{"formula": "CaBiFe2O6", "sg": "R3", "xc": "r²SCAN+U", "conventional cell volume (hexagonal axes) [Å³]": 358.8, "number of atoms in the cell": 30}
{"formula": "intermetallic Ir₂MgAl", "sg": "P4/mmm", "xc": "BLYP", "conventional cell volume [Å³]": 59.83, "number of atoms in the cell": 4}